HfFe4Sn (F-43m) | r²SCAN | atomic volume: 14.7 A^3/atom
Rb3KS2 (P-4m2) | r2SCAN+rVV10 | atomic volume: 37.0 A^3/atom
MoMnCo2 (P4/mmm) | r²SCAN | Mo 4d PDOS at E_F (states/eV/Mo atom): 1.24 | Mn 3d PDOS at E_F (states/eV/Mn atom): 0.42 | Co 3d PDOS at E_F (states/eV/Co atom): 0.36
zirconium disulfide (ZrS2) (R-3m) | r2SCAN+rVV10 and r2SCAN | electron Fröhlich parameter α_e: 1.32 | electron polaron binding energy: 52 meV | polaron effective mass m*_p (electron): 0.68 m₀ | hole polaron coupling constant (Froehlich alpha): 1.70 | polaronic binding energy of a hole: 69 meV | hole-polaron mass m_pol: 1.3 m₀
Ba2GeSb4S10 (P42/mbc), interstitial H (H_i), under the most favorable growth conditions for the defect | r2SCAN+rVV10 with HSE06 band edges (remark: further charges may be stable) | defect formation energy at mid-gap: 0.81 eV
AgZn4Ga5 (C2/m) | r²SCAN | enthalpy of formation: 0.10 eV per atom
NaPtPS4 (I4/mcm), at 1.5 GPa | B1WC | calculated bandgap: 2.44 eV
Na2SrHgSb2 (Pmc21) | r2SCAN+rVV10 | electron mass parallel to the a-axis: 0.053 m₀ | effective electron mass in the c direction: 0.077 m₀ | electron effective mass along the b axis: 0.12 m₀
YMg5Au6 (P2/m) | r²SCAN | electron occupation of the 4d subshell per yttrium atom: 2.5 | occupied Y 4d band centre relative to E_F: -2.95 eV | electron occupation of the 5d subshell per gold atom: 9.8 | occupied Au 5d band centre relative to E_F: -5.04 eV
Sr2PdO3 (Immm), (001) surface plane | r2SCAN+rVV10 | surface energy γ: 0.89 J m-2
MgHfZr (I4mm) | r²SCAN | avg. Bader vol. (Mg): 10.6 Å3 | avg. Bader vol. (Hf): 32.8 Å3 | avg. Bader vol. (Zr): 25.7 Å3
HfTiSi (P4/nmm) | MACE-MPA-0 (machine-learned potential) | atomic volume: 17.1 A^3/atom
Mo3B (Cmcm) | r2SCAN+DMFT at 600 K with a fixed double counting | magnetic-ion PDOS normalized to the total DOS at the poorer DMFT gap edge (0 when the gap is absent or determined by a wide band): 0.00 %
Cr2CuN (Pmmn) | GGA-PBEsol | average DOS within approximately ±0.2 eV of the Fermi level: 0.847 states/eV per atom
Cs2TlMo3F12 (C2/m) | r2SCAN+U | hull distance: 6 meV atom⁻¹ | D_calc: 4.71 g/cm^3 | spin-orbit-corrected formation energy per atom: -2.780 eV per atom
C6H14Mo2N2O8S4Zn (P21) | r2SCAN+rVV10 | hull distance: 136 meV atom⁻¹ | cohesive energy of the solid: 4.47 eV per atom | D_calc: 2.53 g/cm^3